At the r²SCAN+rVV10 level, monoclinic C$_{6}$H$_{8}$CoO$_{4}$ in P2/c shows an elastic modulus c$_{11}$ of 42.8 GPa, an elastic modulus c$_{12}$ of 17.6 GPa, an elastic modulus c$_{13}$ of 20.0 GPa, an elastic modulus c$_{22}$ of 35.2 GPa, an elastic modulus c$_{23}$ of 7.0 GPa and an elastic modulus c$_{33}$ of 31.4 GPa.